First-principles data

LiScIrAs [F-43m] was studied in WC, where its volume of the unit cell (16 atoms) equals 236.6 Å³ and its volume per atom equals 14.79 Å³. NiCu2In [P4/mmm] was studied in TPSS, where its volume of the conventional unit cell (4 atoms) equals 53.38 Å³. TlSe-type thallium indium disulfide [I4/mcm] was studied in r2SCAN meta-GGA, where its volume of the conventional unit cell equals 418.2 Å³, its number of formula units Z equals 4 and its volume per atom equals 26.14 Å³. CSi2O6 [C222] was studied in GGA-PBE, where its unit-cell volume (Z = 2) equals 214.5 Å³. Bi4PO4I [C2/m] was studied in GGA-PBE, where its conventional cell volume equals 411.4 Å³ and its number of atoms in the cell equals 20. Within r2SCAN meta-GGA, Ba4Ag3Au15 [R32] is found to have a conventional cell volume (hexagonal axes, 66 atoms) of 1526 Å³ and a volume per atom of 23.12 Å³. Within GGA-PBEsol, B1 yttrium nitride is found to have a unit cell volume (Z = 4) of 114.0 Å³. PbHfO4 [Pca21] was studied in r2SCAN meta-GGA, where its cell volume (24 atoms) equals 310.8 Å³. Within r2SCAN meta-GGA, PdAuCu2 [R3m] is found to have a cell volume V (hexagonal axes) of 169.2 Å³ and a number of atoms in the cell of 12. Within AM05, SrAuBi [F-43m] is found to have a unit cell volume of 358.0 Å³, a number of atoms in the cell of 12 and a volume per atom of 29.83 Å³. Within GGA-PBEsol, Cu2SnS2Se [Cmc2_1] is found to have a unit cell volume of 492.7 Å³, a number of formula units Z of 4 and a volume per atom of 20.53 Å³. Al3GaTeSe3 [Cm] was studied in PET-OMAD-S+D3(BJ) (machine-learned potential), where its unit-cell volume equals 392.2 Å³ and its number of atoms in the cell equals 16. chromium aluminum carbide MAX phase [P6_3/mmc] was studied in rev-vdW-DF2, where its cell volume V (8 atoms) equals 88.00 Å³ and its volume per atom equals 11.00 Å³. MoSi [P2_13] was studied in r2SCAN meta-GGA, where its volume of the conventional unit cell (Z = 4) equals 114.7 Å³. Within r2SCAN+rVV10, NbReO6 [R3] is found to have a volume of the unit cell (hexagonal axes) of 312.2 Å³ and a number of atoms in the cell of 24. Within PET-OMat-S (machine-learned potential), ZrWTi2N4 [P-3m1] is found to have a volume of the conventional unit cell (8 atoms) of 84.77 Å³ and a volume per atom of 10.60 Å³.